{"compound": "triclinic In2O5P", "space_group": "P-1, No. 2", "method": "r²SCAN", "hull distance [meV/atom]": 0.0, "atomisation energy per atom [eV per atom]": 4.90, "volumetric mass density [g/cc]": 5.64}